Q: What does DFT-r2SCAN give for anatase (TiO2)?
A: The cell volume is 136.8 Å³ and the number of formula units Z is 4.